(10-10)-oriented Ba2InRuO6 surface [P-3m1, No. 164], terminated by BaO (out of Ba2InRuO) over 2 O, BaInRu (out of Ba2InRuO) and O
functional: r2SCAN
surface energy per unit area: 1.1 J/m2